Simulation summary

At the r²SCAN level, MoTi5C4Si2 in P3m1 shows a basal-plane ρe-ph at 300 K of 24.46 uOhm cm, a phonon-limited electrical resistivity ρc at 300 K of 44.26 uOhm cm, an EPC constant λ of 0.373 and an electron MFP at 300 K of 7.163 nm.
According to PBEsol, HfNb2TaN4 (hafnium niobium tantalum nitride) in P3m1, trigonal (lattice parameters set to HfNb2VN4 values) has a basal-plane ρe-ph at 300 K of 14.54 uOhm cm, a phonon-limited electrical resistivity ρc at 300 K of 61.62 uOhm cm, an EPC constant λ of 0.194 and an electron MFP at 300 K of 14.32 nm.